Calculated properties

Task: estimate the DFT-r2SCAN result for hexagonal Al9 Ni2 Sr1 (P6/mmm, no. 191).
Answer: PDOS(EF) of strontium 4d orbitals per eV per atom of Sr 0.42, PDOS(EF) of nickel 3d orbitals per eV per atom of Ni 0.30 and PDOS(EF) of aluminum 3p orbitals per eV per atom of Al 0.16

Task: estimate the DFT-r2SCAN result for orthorhombic Bi1 In4 Sn1 (Pmma, no. 51).
Answer: PDOS(EF) of indium 5s orbitals per eV per atom of In 0.098, PDOS(EF) of indium 5p orbitals per eV per atom of In 0.30, PDOS(EF) of tin 5s orbitals per eV per atom of Sn 0.055, PDOS(EF) of tin 5p orbitals per eV per atom of Sn 0.45, PDOS(EF) of bismuth 6s orbitals per eV per atom of Bi 0.035 and PDOS(EF) of bismuth 6p orbitals per eV per atom of Bi 0.42

Task: estimate the DFT-r2SCAN result for tetragonal Al2 Pd1 Rh1 (P4/mmm, no. 123).
Answer: PDOS(EF) of rhodium 4d orbitals per eV per atom of Rh 0.65, PDOS(EF) of palladium 4d orbitals per eV per atom of Pd 0.24 and PDOS(EF) of aluminum 3p orbitals per eV per atom of Al 0.28

Q: What does DFT-r2SCAN give for tetragonal La1 Mg9 Pd2 (I4₁/amd, no. 141)?
A: The PDOS(EF) of lanthanum 5d orbitals per eV per atom of La is 1.80, the PDOS(EF) of lanthanum 4f orbitals per eV per atom of La is 0.14 and the PDOS(EF) of palladium 4d orbitals per eV per atom of Pd is 0.17.

Task: estimate the DFT-r2SCAN result for tetragonal Ga1 Zn2 Zr2 (P4/mbm, no. 127).
Answer: PDOS(EF) of zirconium 4d orbitals per eV per atom of Zr 0.94, PDOS(EF) of zinc 3d orbitals per eV per atom of Zn 0.018, PDOS(EF) of gallium 4s orbitals per eV per atom of Ga 0.038 and PDOS(EF) of gallium 4p orbitals per eV per atom of Ga 0.17

Q: What does DFT-r2SCAN give for hexagonal Ca1 Ga1 Si1 (P6̄m2, no. 187)?
A: The PDOS(EF) of calcium 3d orbitals per eV per atom of Ca is 0.39, the PDOS(EF) of gallium 4s orbitals per eV per atom of Ga is 0.031, the PDOS(EF) of gallium 4p orbitals per eV per atom of Ga is 0.22 and the PDOS(EF) of silicon 3p orbitals per eV per atom of Si is 0.15.

Q: What does DFT-r2SCAN give for tetragonal Co4 Mg1 P2 (P4₂/mnm, no. 136)?
A: The PDOS(EF) of cobalt 3d orbitals per eV per atom of Co is 0.79 and the PDOS(EF) of phosphorus 3p orbitals per eV per atom of P is 0.26.

Task: estimate the DFT-r2SCAN result for orthorhombic Fe3 Ga1 Pt4 (Pmmm, no. 47).
Answer: PDOS(EF) of iron 3d orbitals per eV per atom of Fe 0.75, PDOS(EF) of platinum 5d orbitals per eV per atom of Pt 0.18, PDOS(EF) of gallium 4s orbitals per eV per atom of Ga 0.071 and PDOS(EF) of gallium 4p orbitals per eV per atom of Ga 0.20

Task: estimate the DFT-r2SCAN result for orthorhombic Ag5 Al1 Sc6 (Cmmm, no. 65).
Answer: PDOS(EF) of scandium 3d orbitals per eV per atom of Sc 0.93, PDOS(EF) of silver 4d orbitals per eV per atom of Ag 0.070 and PDOS(EF) of aluminum 3p orbitals per eV per atom of Al 0.43

Q: What does DFT-r2SCAN give for tetragonal Au2 Bi1 Ca5 (I4/mcm, no. 140)?
A: The PDOS(EF) of calcium 3d orbitals per eV per atom of Ca is 0.45, the PDOS(EF) of gold 5d orbitals per eV per atom of Au is 0.031, the PDOS(EF) of bismuth 6s orbitals per eV per atom of Bi is 0.007 and the PDOS(EF) of bismuth 6p orbitals per eV per atom of Bi is 0.14.

Task: estimate the DFT-r2SCAN result for monoclinic Ca8 Pt1 Sn2 (C2/m, no. 12).
Answer: PDOS(EF) of calcium 3d orbitals per eV per atom of Ca 0.25, PDOS(EF) of platinum 5d orbitals per eV per atom of Pt 0.080, PDOS(EF) of tin 5s orbitals per eV per atom of Sn 0.005 and PDOS(EF) of tin 5p orbitals per eV per atom of Sn 0.086

Q: What does r2SCAN+rVV10 give for trigonal Sc5 Te6 (P3̄m1, no. 164)?
A: The PDOS(EF) of scandium 3d orbitals per eV per atom of Sc is 0.98, the PDOS(EF) of tellurium 5s orbitals per eV per atom of Te is 0.001 and the PDOS(EF) of tellurium 5p orbitals per eV per atom of Te is 0.053.

Q: What does DFT-r2SCAN give for TaMo3 (P4/nmm)?
A: The PDOS(EF) of tantalum 5d orbitals per eV per atom of Ta is 0.28 and the PDOS(EF) of molybdenum 4d orbitals per eV per atom of Mo is 0.29.

Task: estimate the DFT-r2SCAN result for orthorhombic Co3 Pt1 V2 (Cmmm, no. 65).
Answer: PDOS(EF) of vanadium 3d orbitals per eV per atom of V 0.81, PDOS(EF) of cobalt 3d orbitals per eV per atom of Co 0.55 and PDOS(EF) of platinum 5d orbitals per eV per atom of Pt 0.31

Q: What does DFT-r2SCAN give for PtPb4 (P4/nbm)?
A: The PDOS(EF) of platinum 5d orbitals per eV per atom of Pt is 0.24, the PDOS(EF) of lead 6s orbitals per eV per atom of Pb is 0.065 and the PDOS(EF) of lead 6p orbitals per eV per atom of Pb is 0.43.

Q: What does DFT-r2SCAN give for monoclinic Sc3 Zr2 (C2/m, no. 12)?
A: The PDOS(EF) of scandium 3d orbitals per eV per atom of Sc is 0.69 and the PDOS(EF) of zirconium 4d orbitals per eV per atom of Zr is 0.76.

Task: estimate the DFT-r2SCAN result for Y2Pt6Ge (P-3m1).
Answer: PDOS(EF) of yttrium 4d orbitals per eV per atom of Y 0.23, PDOS(EF) of platinum 5d orbitals per eV per atom of Pt 0.23, PDOS(EF) of germanium 4s orbitals per eV per atom of Ge 0.12 and PDOS(EF) of germanium 4p orbitals per eV per atom of Ge 0.21

Q: What does DFT-r2SCAN give for hexagonal Al2 La1 Pt3 (P6/mmm, no. 191)?
A: The PDOS(EF) of lanthanum 5d orbitals per eV per atom of La is 0.41, the PDOS(EF) of lanthanum 4f orbitals per eV per atom of La is 0.073, the PDOS(EF) of platinum 5d orbitals per eV per atom of Pt is 0.17 and the PDOS(EF) of aluminum 3p orbitals per eV per atom of Al is 0.25.

Q: What does DFT-r2SCAN give for WMo (Fd-3m)?
A: The PDOS(EF) of tungsten 5d orbitals per eV per atom of W is 0.42 and the PDOS(EF) of molybdenum 4d orbitals per eV per atom of Mo is 0.44.

Q: What does DFT-r2SCAN give for Pu3PbH (Pm-3m)?
A: The PDOS(EF) of plutonium 6d orbitals per eV per atom of Pu is 0.22, the PDOS(EF) of plutonium 5f orbitals per eV per atom of Pu is 3.74, the PDOS(EF) of lead 6s orbitals per eV per atom of Pb is 0.010, the PDOS(EF) of lead 6p orbitals per eV per atom of Pb is 0.11 and the PDOS(EF) of hydrogen 1s orbitals per eV per atom of H is 0.002.

Task: estimate the DFT-r2SCAN result for ScZrC (C2/m).
Answer: PDOS(EF) of scandium 3d orbitals per eV per atom of Sc 0.71, PDOS(EF) of zirconium 4d orbitals per eV per atom of Zr 0.99 and PDOS(EF) of carbon 2p orbitals per eV per atom of C 0.082

Q: What does DFT-r2SCAN give for tetragonal Au5 Ga1 Zn4 (P4/mmm, no. 123)?
A: The PDOS(EF) of gold 5d orbitals per eV per atom of Au is 0.055, the PDOS(EF) of zinc 3d orbitals per eV per atom of Zn is 0.004, the PDOS(EF) of gallium 4s orbitals per eV per atom of Ga is 0.17 and the PDOS(EF) of gallium 4p orbitals per eV per atom of Ga is 0.26.

Task: estimate the DFT-r2SCAN result for monoclinic Fe2 Ni8 Rh1 (C2/m, no. 12).
Answer: PDOS(EF) of iron 3d orbitals per eV per atom of Fe 0.50, PDOS(EF) of nickel 3d orbitals per eV per atom of Ni 0.88 and PDOS(EF) of rhodium 4d orbitals per eV per atom of Rh 0.49

Q: What does DFT-r2SCAN give for Zr2Nb4C3Sb3 (C2/c)?
A: The PDOS(EF) of zirconium 4d orbitals per eV per atom of Zr is 0.35, the PDOS(EF) of niobium 4d orbitals per eV per atom of Nb is 0.53, the PDOS(EF) of carbon 2p orbitals per eV per atom of C is 0.089, the PDOS(EF) of antimony 5s orbitals per eV per atom of Sb is 0.018 and the PDOS(EF) of antimony 5p orbitals per eV per atom of Sb is 0.25.

Task: estimate the r2SCAN+rVV10 result for Tl3Pb2BiSe6 (C2/m).
Answer: PDOS(EF) of thallium 6s orbitals per eV per atom of Tl 0.38, PDOS(EF) of thallium 6p orbitals per eV per atom of Tl 0.069, PDOS(EF) of lead 6s orbitals per eV per atom of Pb 0.14, PDOS(EF) of lead 6p orbitals per eV per atom of Pb 0.14, PDOS(EF) of bismuth 6s orbitals per eV per atom of Bi 0.049 and PDOS(EF) of bismuth 6p orbitals per eV per atom of Bi 0.14

Q: What does DFT-r2SCAN give for hexagonal C2 Ga1 Hf4 Se1 (P6̄m2, no. 187)?
A: The PDOS(EF) of hafnium 5d orbitals per eV per atom of Hf is 0.28, the PDOS(EF) of gallium 4s orbitals per eV per atom of Ga is 0.019, the PDOS(EF) of gallium 4p orbitals per eV per atom of Ga is 0.12, the PDOS(EF) of carbon 2p orbitals per eV per atom of C is 0.026 and the PDOS(EF) of selenium 4p orbitals per eV per atom of Se is 0.024.

Task: estimate the DFT-r2SCAN result for GdPaRh2 (P21/m).
Answer: PDOS(EF) of gadolinium 5d orbitals per eV per atom of Gd 0.56, PDOS(EF) of gadolinium 4f orbitals per eV per atom of Gd 0.028, PDOS(EF) of protactinium 6d orbitals per eV per atom of Pa 0.51, PDOS(EF) of protactinium 5f orbitals per eV per atom of Pa 0.75 and PDOS(EF) of rhodium 4d orbitals per eV per atom of Rh 0.12

Q: What does r2SCAN+rVV10 give for rhombohedral Ca2 Pd1 Si1 (R3m, no. 160)?
A: The PDOS(EF) of calcium 3d orbitals per eV per atom of Ca is 0.38, the PDOS(EF) of palladium 4d orbitals per eV per atom of Pd is 0.21 and the PDOS(EF) of silicon 3p orbitals per eV per atom of Si is 0.72.

Q: What does DFT-r2SCAN give for tetragonal As1 Hf1 Pt5 (P4/mmm, no. 123)?
A: The PDOS(EF) of hafnium 5d orbitals per eV per atom of Hf is 0.17, the PDOS(EF) of platinum 5d orbitals per eV per atom of Pt is 0.29, the PDOS(EF) of arsenic 4s orbitals per eV per atom of As is 0.095 and the PDOS(EF) of arsenic 4p orbitals per eV per atom of As is 0.34.

Q: What does DFT-r2SCAN give for tetragonal B2 In1 Mg2 Rh5 (P4/mbm, no. 127)?
A: The PDOS(EF) of rhodium 4d orbitals per eV per atom of Rh is 0.34, the PDOS(EF) of indium 5s orbitals per eV per atom of In is 0.015, the PDOS(EF) of indium 5p orbitals per eV per atom of In is 0.22 and the PDOS(EF) of boron 2p orbitals per eV per atom of B is 0.15.

Q: What does DFT-r2SCAN give for orthorhombic La4 O4 Sb3 (Amm2, no. 38)?
A: The PDOS(EF) of lanthanum 5d orbitals per eV per atom of La is 0.053, the PDOS(EF) of lanthanum 4f orbitals per eV per atom of La is 0.018, the PDOS(EF) of antimony 5s orbitals per eV per atom of Sb is 0.011, the PDOS(EF) of antimony 5p orbitals per eV per atom of Sb is 0.34 and the PDOS(EF) of oxygen 2p orbitals per eV per atom of O is 0.009.

Task: estimate the DFT-r2SCAN result for tetragonal Ga1 Mn4 Ni15 (P4/mmm, no. 123).
Answer: PDOS(EF) of manganese 3d orbitals per eV per atom of Mn 0.20, PDOS(EF) of nickel 3d orbitals per eV per atom of Ni 0.44, PDOS(EF) of gallium 4s orbitals per eV per atom of Ga 0.066 and PDOS(EF) of gallium 4p orbitals per eV per atom of Ga 0.18